Simulation summary

Within DFT (r2SCAN), K2TeI2Br2 in P42/mnm is found to have a mean electron effective mass of 0.54 m_e.
Within DFT (r2SCAN), YPtF₇ in P2₁/c is found to have a mean electron effective mass of 6.50 m_e.
Within DFT (r2SCAN), La₆CrGe₂S₁₄ in P1 is found to have a mean electron effective mass of 2.90 m_e.
Within r2SCAN+U, Rb₃CrV₂O₈ in P3̄m1 is found to have a mean electron effective mass of 3.20 m_e.